Calculated properties

tetragonal Al2AsN (P4/mmm) by r2SCAN meta-GGA → conventional cell volume 54.05 Å³, number of formula units Z 1, volume per atom 13.51 Å³
trigonal K2BaGe4B14N14 (P3) by r2SCAN meta-GGA → unit cell volume 548.1 Å³, number of atoms in the cell 35
PbHg4S3Se2 (I4mm) by r2SCAN meta-GGA → cell volume V (20 atoms) 470.3 Å³
orthorhombic KMnBr3 (Pnma) by r2SCAN+U+rVV10 → cell volume (Z = 4) 571.2 Å³
MgSc2Ru (P4/mmm) by SCAN → volume of the conventional unit cell (4 atoms) 79.98 Å³
rhombohedral V2CH (R-3m) by DFT (PBE) → cell volume V (hexagonal axes, Z = 3) 101.6 Å³, volume per atom 8.470 Å³
monoclinic Rb2YScSe4 (P2/m) by r2SCAN meta-GGA → volume of the conventional unit cell 233.5 Å³, number of formula units Z 1, volume per atom 29.18 Å³
monoclinic TlGd4Al3Nb2O16 (P2_1/c) by r2SCAN+rVV10 → cell volume V (52 atoms) 620.9 Å³
rhombohedral NaLaSSe (R3m) by HSE06 hybrid DFT → cell volume (hexagonal axes, 12 atoms) 323.9 Å³, volume per atom 26.99 Å³
orthorhombic antimony selenide iodide (SbSeI) (Pnma) by rev-vdW-DF2 → unit cell volume 382.2 Å³, number of formula units Z 4, volume per atom 31.85 Å³
ZnIn2SiO6 (R3) by r2SCAN meta-GGA → conventional cell volume (hexagonal axes) 318.8 Å³, number of formula units Z 3
monoclinic La3Au4In7 (C2/m) by r2SCAN meta-GGA → unit cell volume 682.1 Å³, number of formula units Z 2
AlB2-type TaB2 (P6/mmm) by RPBE → unit cell volume 28.05 Å³, number of formula units Z 1
monoclinic ordered Zn0.75Cd0.25S0.5Se0.25Te0.25 (Cm) by PET-OMAD-S (machine-learned potential) → volume of the unit cell 749.8 Å³, number of atoms in the cell 32
orthorhombic Cs2Po2O5 (Amm2) by HSE06 hybrid DFT → cell volume 409.1 Å³, number of atoms in the cell 18, volume per atom 22.73 Å³
orthorhombic Al2B2N3As (Imm2) by rev-vdW-DF2 → unit cell volume 195.7 Å³, number of atoms in the cell 16